CuScHfS4 (space group Imma), Nb on Hf's site by r2SCAN with HSE06 band edges → (0/+1) level relative to the valence band maximum 0.61 eV, donor ionization energy (0/+1) 0.29 eV
Al4CdSSb4 (space group R3m), Li at the Cd position by DD-RSH-CAM → acceptor ionization energy (-1/0) 0.05 eV, (-1/0) level's depth below the conduction band minimum 1.40 eV
SbPS4 (space group P-1), interstitial H by HSE06 → (-1/+1) level relative to the valence band maximum 1.67 eV, (-1/+1) level's depth below the conduction band minimum 1.08 eV
C (space group Fd-3m), N on C's site next to Sn on C's site by r2SCAN → (0/+1) level relative to the valence band maximum 2.83 eV, acceptor ionization energy (-1/0) 3.29 eV
GeMgO6Te (space group P-31c), O vacancy by r2SCAN with HSE06 band edges (remark: further charges may be stable) → (+1/+2) level relative to the valence band maximum 1.84 eV, (+1/+2) level's depth below the conduction band minimum 2.89 eV, (0/+1) level relative to the valence band maximum 2.25 eV, donor ionization energy (0/+1) 2.48 eV
amorphous Si2N2O, interstitial Li atom, mean over sites by HSE06 (remark: this method failed its lab check in oxides; a learned potential made the glass; the carrier often lies away from the defect) → (0/+1) level relative to the valence band maximum 3.60 eV, donor ionization energy (0/+1) 1.09 eV
wurtzite AlN (space group P63mc), C on N's site next to Mg on Al's site by PBE0 → acceptor ionization energy (-1/0) 1.64 eV, (-2/-1) level relative to the valence band maximum 3.45 eV
amorphous Si4O5N2, N vacancy, mean over sites by HSE06 (remark: this method failed its lab check in oxides; a learned potential made the glass; HSE06 spreads holes too much in silica; often metastable) → (+1/+2) level relative to the valence band maximum -0.03 eV, (+1/+2) level's depth below the conduction band minimum 5.49 eV